Computed values

formula & space group & system & functional & remark & result \\
\hline
orthorhombic Ta2FeOsAl2 & Cmcm & (110) surface & DFT (r2SCAN) & - & WF 4.28 eV \\
double perovskite La2CuIrO6 & P-1 & - & r²SCAN+U & - & magnetic moment per atom 0.20 μB per atom \\
monoclinic V6NS2 & C2/m & - & hybrid DFT (HSE06) & - & calculated band gap 0.00 eV \\
trigonal Sc2CH2 & P-3m1 & - & DFT (r2SCAN) & - & avg. Bader charge (Sc) 1.76 e; avg. Bader charge (C) -2.12 e; avg. Bader charge (H) -0.70 e \\
triclinic SrGa2(P2O7)2 & P-1 & p-type conduction & HSE06 + spin-orbit coupling & The holes are so heavy that they may hop rather than move in bands, which the calculation assumes & Seebeck coefficient (1e+18 cm⁻³ doping, 300 K) 709 μV/K; Seebeck coefficient (1e+19 cm⁻³ doping, 300 K) 511 μV/K; Seebeck coefficient (1e+20 cm⁻³ doping, 300 K) 314 μV/K; Seebeck coefficient (1e+21 cm⁻³ doping, 300 K) 126 μV/K \\
orthorhombic ZrCuAl & Imma & - & DFT (r2SCAN) & - & D(E_F) 0.51 per eV per atom \\
orthorhombic WMoRuCo & Pmm2 & - & MACE-MPA-0 (machine-learned potential) & - & frequency of the lowest Γ-point optical mode (negative values denote imaginary frequencies) 69.03 cm^-1 \\
RbC2O2 & C2/m & - & DFT (r2SCAN) & - & Rb-projected mean phonon frequency 77 cm^-1; C-projected mean phonon frequency 898 cm^-1; O-projected mean phonon frequency 445 cm^-1 \\
orthorhombic Ca3Pd3TlPb2 & Amm2 & - & DFT (r2SCAN) & - & CIE L* 82; CIELAB a* 0.00; CIELAB b* (+ yellow, − blue) 8; CIELAB chroma C* 8 \\
rhombohedral CrMoF6 & R-3 & - & r²SCAN+U & - & avg. Bader charge (Cr) 2.09 e; avg. Bader charge (Mo) 2.24 e; avg. Bader charge (F) -0.72 e \\
tetragonal NbGa2 & I4_1/amd & - & DFT (r2SCAN) & - & interband part of Im ε(ω) at a photon energy of 3 eV 15; interband part of Im ε(ω) at a photon energy of 5 eV 13 \\
Sc2AuGa3 & P3m1 & - & PET-MAD-S 1.6 (machine-learned potential) & - & mean atomic volume 18.3 Å^3/atom \\